r²SCAN gives Pt8Zn2Al (space group C2/m) an interband part of Im ε(ω) at a photon energy of 0.5 eV of 89, an interband part of Im ε(ω) at a photon energy of 0.75 eV of 64, an interband part of Im ε(ω) at a photon energy of 1 eV of 50, an interband part of Im ε(ω) at a photon energy of 1.25 eV of 46, an interband part of Im ε(ω) at a photon energy of 1.5 eV of 39 and an interband part of Im ε(ω) at a photon energy of 2 eV of 27.

r²SCAN gives CaCo4Si6 (space group I-42m) a n(Co 3d) per atom summed over filled states of 8.1, a band center ε_3d − E_F of occupied Co states of -2.52 eV, a n(Si 3p) per atom summed over filled states of 2.8 and a band center ε_3p − E_F of occupied Si states of -4.24 eV.

r²SCAN predicts that a neutral Ru vacancy (site 2 of 2) in LaBiRu2O6 (space group R3) (30-atom cell, from the pure elements) (remark: doubtful: the cell, or its vacuum, may be too small for this result) has a ΔE_f of -0.06 eV.

r²SCAN+U gives MnSiO3 (space group Pbcn) (at 600 K) a lattice thermal conductivity κ_L in the a direction of 1.1 W m-1 K-1, a lattice contribution to the b-axis thermal conductivity of 1.1 W m-1 K-1 and a lattice thermal conductivity along [001] of 2.8 W m-1 K-1.

r²SCAN predicts that Mg2AsN3 (space group Cmc21) has a frequency of the most intense Raman mode of 838 cm⁻¹, a percentage of the total Raman spectral area in the strongest line of 33, a Raman efficiency dS/dΩ of the most intense line of 140 ×10⁻⁹ per cm per sr, a total Raman efficiency S_tot of 430 ×10⁻⁹ per cm per sr and an average electronic contribution to the dielectric constant of 4.40.

r²SCANh gives LiMg6InO8 (space group Fm-3m) a volume of 9.6 Å³/atom.

HSE06 + spin-orbit coupling predicts that monoclinic BaBiO3 (space group C2/m) has a Seebeck coefficient S of the undoped material in its most conductive direction at 600 K of -192 uV/K, a Seebeck coefficient S of the undoped material in its most conductive direction at 900 K of -132 uV/K, a Seebeck coeff. (intrinsic, 2nd most conductive direction, 600 K) of -10 uV/K, a Seebeck coeff. (intrinsic, 2nd most conductive direction, 900 K) of -29 uV/K, a zero-doping Seebeck coefficient at 600 K in the third most conductive principal direction of -330 uV/K and a zero-doping Seebeck coefficient at 900 K in the third most conductive principal direction of -204 uV/K.

r²SCAN+U predicts that B8 MgO has a ρ of 3.55 g/cc. In experiments on MgO (Fm-3m), the density is 3.58 g/cm³ (Irtran 5).

SevenNet-l3i5 (machine-learned potential) gives Fe3Co3Pt2 (space group Fmmm) a frequency of the lowest Γ-point optical mode (negative values denote imaginary frequencies) of -53.37 cm⁻¹.

LDA predicts that AuAl (space group P21/m) (remark: doubtful: it includes the strain energy of another functional's geometry) has an E_f of -0.47 eV per atom. Experiment gives AuAl (phase not stated) a formation enthalpy of -18.5 kcal/mol, or -0.401 eV/atom (298 K).

PET-OMAD-S (machine-learned potential) gives Au2CdSiSe4 (space group I-42m) a frequency of the lowest Γ-point optical mode (negative values denote imaginary frequencies) of -25.88 cm⁻¹.

GGA-PBEsol gives the neutral gallium vacancy (V_Ga) in CuPt-ordered Ga0.5Al0.5As (Ga-rich chemical potentials) a ΔE_f of 3.51 eV.

r²SCAN+D3(BJ) gives VClBr3 (space group Pmn21) (P = 1 GPa) a volume of 29.4 Å³/atom.

r²SCAN predicts that VSb2 (space group I4/mcm) (biaxial ε_∥ = -3%, (110) plane) has a frequency of the lowest Γ-point optical mode (negative values denote imaginary frequencies) of 117.3 cm⁻¹.

r²SCAN gives AgBi2PtO6 (space group R3) a first-neighbor distance r(Pt–O) of 2.00 Å, a first-neighbor distance r(Ag–O) of 2.28 Å and a first-neighbor distance r(Bi–O) of 2.31 Å.

r²SCAN+rVV10 predicts that Y5Bi3 (space group P63/mcm) (remark: the magnetic order is undecided) has a maximum magnetic moment on an individual atom of 0.27 Bohr magnetons, a volume magnetization μ_0M of 0.06 T, an abs(P(E_F)) of 15 % and an energy advantage of parallel spin alignment over the best alternative arrangement of 2 meV per magnetic atom.